- Mn4FeRh5 in P4/mmm: DFT (r2SCAN) volume-normalized absorption cross section of a small nanosphere in water (400–700 nm) 14 μm²/μm³, volume-normalized absorption cross section of a small nanosphere in water (700–1350 nm) 5.4 μm²/μm³
- La₂AuAl₃ in Fmmm, no. 69: DFT (r2SCAN) volume-normalized absorption cross section of a small nanosphere in water (400–700 nm) 21 μm²/μm³, volume-normalized absorption cross section of a small nanosphere in water (700–1350 nm) 7.0 μm²/μm³
- Hf2MnCo in Fm-3m: DFT (r2SCAN) volume-normalized absorption cross section of a small nanosphere in water (400–700 nm) 11 μm²/μm³, volume-normalized absorption cross section of a small nanosphere in water (700–1350 nm) 4.8 μm²/μm³
- MoPt2GeSi2 in Pmc21: DFT (r2SCAN) volume-normalized absorption cross section of a small nanosphere in water (400–700 nm) 8.7 μm²/μm³, volume-normalized absorption cross section of a small nanosphere in water (700–1350 nm) 4.0 μm²/μm³